Simulation summary

At the r2SCAN+rVV10 level, C14H10N2 (P21/c) shows a cell volume (Z = 2) of 461.8 Å³ and a volume per atom of 8.880 Å³.

At the PET-MAD-S 1.6 (machine-learned potential) level, Cd4TeSe3 (P-43m) shows a unit cell volume of 243.3 Å³ and a number of formula units Z of 1.

According to DFT (PBEsol), IrRuGeSi (Pmn21) has a unit cell volume (8 atoms) of 112.7 Å³.

At the DFT (PBEsol) level, CaGeTe2 (R-3m) shows a unit cell volume (hexagonal axes) of 344.9 Å³, a number of formula units Z of 3 and a volume per atom of 28.74 Å³.

At the SevenNet-0 (machine-learned potential) level, ordered Hf0.25Zr0.75N (Pm-3m) shows a cell volume V of 97.20 Å³ and a number of atoms in the cell of 8.

According to r2SCAN+rVV10, MoVPt2Se8 (P2) (remark: doubtful) has a unit cell volume (Z = 1) of 259.1 Å³.

According to PBE+U, NiGaBO4 (Pnma) has a volume of the unit cell (Z = 4) of 261.8 Å³.

At the DFT (r2SCAN) level, SrGa2Br6 (R3) shows a unit cell volume (hexagonal axes) of 1004 Å³, a number of formula units Z of 3 and a volume per atom of 37.19 Å³.

At the DFT (PBEsol) level, Be2GaTi3 (P-3m1) shows a unit-cell volume of 80.37 Å³, a number of atoms in the cell of 6 and a volume per atom of 13.40 Å³.

According to DFT (r2SCAN), Li4Sr2CaSb4 (Immm) has a cell volume of 553.1 Å³ and a number of formula units Z of 2.

According to DFT (r2SCAN), BaRu2Sb2 (I4/mmm) has a unit cell volume of 246.3 Å³ and a number of atoms in the cell of 10.

At the hybrid DFT (HSE06) level, LiAlO2 (P41212) shows a conventional cell volume of 166.2 Å³, a number of atoms in the cell of 16 and a volume per atom of 10.39 Å³.

At the DFT (r2SCAN) level, Mn2Fe3Ni3 (P4/mmm) shows a volume of the conventional unit cell (8 atoms) of 96.16 Å³.

At the DFT (PBEsol) level, BaSc2ZrO6 (P4/mmm) shows a unit cell volume of 127.4 Å³ and a number of atoms in the cell of 10.

According to DFT (r2SCAN), YCo4Ga (P-6m2) has a unit cell volume of 85.32 Å³ and a number of formula units Z of 1.

According to DFT (PBEsol), RbPbInP2 (P-4m2) has a volume of the conventional unit cell (Z = 1) of 179.4 Å³.

At the DFT (r2SCAN) level, BaMn2Ru4O11 (C2/c) shows a unit-cell volume (Z = 4) of 810.7 Å³.

At the MACE-MPA-0 (machine-learned potential) level, MgCdSe2 (P3m1) shows a unit cell volume of 115.0 Å³, a number of formula units Z of 1 and a volume per atom of 28.74 Å³.

At the SevenNet-0 (machine-learned potential) level, FePdPb4 (I422) shows a unit cell volume of 285.8 Å³ and a number of formula units Z of 2.

According to DFT (r2SCAN), BaCaSn2Sb4 (Pmc21) has a unit cell volume of 1056 Å³, a number of formula units Z of 4 and a volume per atom of 32.99 Å³.

At the DFT (PBEsol) level, Cd2HgZn3Te6 (P31m) shows a unit cell volume (Z = 1) of 372.6 Å³.

At the DFT (PBEsol) level, CdCo2AsP (I4mm) shows a volume of the conventional unit cell (Z = 2) of 140.6 Å³.

According to DFT-LDA, Ti2S3Se (P3m1) has a unit cell volume of 107.9 Å³ and a number of formula units Z of 1.

According to DFT (r2SCAN), Hf2CB (P4/nmm) has a volume of the conventional unit cell (8 atoms) of 105.6 Å³.